First-principles data

[r²SCAN+U] Ni3OF5 (P2_1, monoclinic): energy above the ground-state hull = 68 meV/atom, crystal density = 4.80 g/cm³
[r2SCAN] Ga3Ta (I4/mmm, tetragonal): modulus of rigidity = 93.6 GPa, modulus of elasticity = 231 GPa, Poisson ratio (ν) = 0.23, crystal density = 10.4 g/cm³, bulk modulus of elasticity = 143 GPa, universal elastic anisotropy (AU) = 0.19